First-principles data

| formula | symmetry | method | wave-like tunneling fraction of the lattice thermal conductivity at 300 K from the Boltzmann transport equation with r2SCAN+U [%] | average phonon linewidth-to-frequency ratio at 300 K from the Boltzmann transport equation with r2SCAN+U [%] |
|---|---|---|---|---|
| CuSmLaBaO5 | Cmmm | Boltzmann equation in r2SCAN+U | 16.16 | 3.05 |